At the r²SCAN+rVV10 level, PdGeS₃ in C2/m shows an rms displacement of S along the a axis at 298 K of 0.139 Å, a S rms displacement from equilibrium along b, ⟨u_b²⟩^(1/2), at 298 K of 0.094 Å and a root-mean-square displacement of sulfur along the c axis at 298 K of 0.118 Å.

At the DFT (r2SCAN) level, a (101̄0)-oriented SrGa(BO₃)F₂ surface in P6̄2c shows a surface formation energy of 0.90 J m⁻².